{"compound": "Pb₃STe₃Zn", "space_group": "R3m", "method": "PBE0", "remark": "doubtful: this method may have relaxed the cell to another structure than the given one", "cell volume (hexagonal axes, 24 atoms) [Å³]": 740.0}
{"compound": "NaO₂Y", "space_group": "C2/m", "method": "MACE-MPA-0 (machine-learned potential)", "unit cell volume [Å³]": 114.2, "number of atoms in the cell": 8}
{"compound": "ordered In₀.₈Al₀.₂P₀.₈Sb₀.₂", "space_group": "Imm2", "method": "DFT (r2SCAN)", "unit-cell volume (20 atoms) [Å³]": 524.8}
{"compound": "Nb₄O₁₃W", "space_group": "P1", "method": "DFT (r2SCAN)", "volume of the unit cell [Å³]": 217.8, "number of atoms in the cell": 18}
{"compound": "La2YLuO6", "space_group": "Cm", "method": "DFT (PBE)", "cell volume (Z = 2) [Å³]": 299.8}
{"compound": "Sr6Te5Se", "space_group": "C2/m", "method": "PET-OMAD-S (machine-learned potential)", "volume of the unit cell (24 atoms) [Å³]": 837.6}
{"compound": "C₂NbZr", "space_group": "P4/nmm", "method": "SevenNet-l3i5 (machine-learned potential)", "volume of the conventional unit cell [Å³]": 98.66, "number of atoms in the cell": 8, "volume per atom [Å³]": 12.33}
{"compound": "Cd₃HgS₃Te", "space_group": "Pc", "method": "DFT (r2SCAN)", "volume of the unit cell [Å³]": 443.6, "number of formula units Z": 2, "volume per atom [Å³]": 27.73}
{"compound": "Au₅Ba₂Sn₃", "space_group": "Ibam", "method": "DFT (r2SCAN)", "unit cell volume [Å³]": 1032, "number of atoms in the cell": 40}
{"compound": "hafnon (HfO₄Si)", "method": "DFT-LDA", "volume of the conventional unit cell (Z = 4) [Å³]": 253.4}
{"compound": "O₅SnTi₂", "space_group": "P2₁/c", "method": "DFT (r2SCAN)", "unit cell volume (Z = 4) [Å³]": 430.1}
{"compound": "FLaO₃Se", "space_group": "P2₁/m", "method": "DFT-LDA", "volume of the unit cell [Å³]": 220.3, "number of atoms in the cell": 12}
{"compound": "Ba₂Co₂O₅", "space_group": "Amm2", "method": "r2SCAN+U", "volume of the conventional unit cell [Å³]": 528.8, "number of atoms in the cell": 36}
{"compound": "Nb₅Ti₂", "space_group": "C2/m", "method": "DFT (PBE)", "unit cell volume [Å³]": 249.5, "number of atoms in the cell": 14, "volume per atom [Å³]": 17.82}
{"compound": "Ga₂InNi₃", "space_group": "P4/mmm", "method": "mBEEF", "conventional cell volume [Å³]": 77.33, "number of formula units Z": 1, "volume per atom [Å³]": 12.89}
{"compound": "PbSnSSe", "space_group": "R3m", "method": "rev-vdW-DF2", "unit cell volume (hexagonal axes) [Å³]": 668.0, "number of atoms in the cell": 24}
{"compound": "C₄GeSi₃Sn₂", "space_group": "Cm", "method": "DFT (r2SCAN)", "unit-cell volume [Å³]": 290.1, "number of formula units Z": 2}
{"compound": "Ag₇SeTe₃", "space_group": "Cm", "method": "r2SCAN+rVV10", "unit cell volume [Å³]": 529.8, "number of formula units Z": 2, "volume per atom [Å³]": 24.08}
{"compound": "CuNi", "space_group": "P3̄m1", "method": "DFT (PBE)", "cell volume V [Å³]": 45.64, "number of formula units Z": 2}
{"compound": "Al₃Ba₂In₅", "space_group": "P4̄m2", "method": "DFT (r2SCAN)", "volume of the conventional unit cell [Å³]": 275.7, "number of formula units Z": 1, "volume per atom [Å³]": 27.57}
{"compound": "AsB₂N", "space_group": "P4̄m2", "method": "DFT (r2SCAN)", "unit cell volume [Å³]": 38.17, "number of atoms in the cell": 4}
{"compound": "AgP₂", "space_group": "P2₁/c", "method": "DFT (r2SCAN)", "cell volume [Å³]": 227.4, "number of atoms in the cell": 12, "volume per atom [Å³]": 18.95}
{"compound": "CuTiZn", "space_group": "P6₃/mmc", "method": "DFT (r2SCAN)", "conventional cell volume [Å³]": 83.32, "number of atoms in the cell": 6}
{"compound": "N₂SbTh₂", "space_group": "I4/mmm", "method": "r2SCAN+rVV10", "volume of the conventional unit cell (Z = 2) [Å³]": 224.7}
{"compound": "FNO", "space_group": "Pmn2₁", "method": "rev-vdW-DF2", "conventional cell volume (6 atoms) [Å³]": 87.90}
{"compound": "Al₃As₂P", "space_group": "C222", "method": "PET-OMat-S (machine-learned potential)", "cell volume V (24 atoms) [Å³]": 542.5}
{"compound": "ordered InSe₀.₂₅S₀.₇₅", "space_group": "P3m1", "method": "PET-MAD-S 1.6+D3(BJ) (machine-learned potential)", "unit cell volume [Å³]": 216.6, "number of atoms in the cell": 8}
{"compound": "GaSi₃Sr₄", "space_group": "Pmm2", "method": "N12", "volume of the conventional unit cell [Å³]": 215.0, "number of formula units Z": 1}
{"compound": "CdCu₂SSeSiTe₂", "space_group": "P1", "method": "DFT (PBEsol)", "unit cell volume (8 atoms) [Å³]": 188.2}
{"compound": "ITl", "space_group": "I4₁md", "method": "r2SCAN+rVV10", "unit-cell volume (Z = 4) [Å³]": 331.7}
{"compound": "CSi", "space_group": "Cm", "method": "GFN1-xTB (tight binding)", "volume of the unit cell (12 atoms) [Å³]": 134.6, "volume per atom [Å³]": 11.22}
{"compound": "B₈GdNi₂Tb", "space_group": "I4/mmm", "method": "PBE+U", "conventional cell volume (48 atoms) [Å³]": 488.2}